Calculated properties

At the PBEsol level, Zr3AgZn2 (No. 99) shows an incompressibility of 106 GPa.
According to r2SCAN+rVV10, Ge2SeI2 (R-3m) has a formation energy of -0.2 eV per atom.
According to r2SCAN, Ba3(AsO4)2 (No. 166) has a r2SCAN Eg w/o SOC of 5.17 eV.
At the PBEsol level, BaTl2Mo2O8 (No. 166) shows a formation energy of -2.0 eV per atom.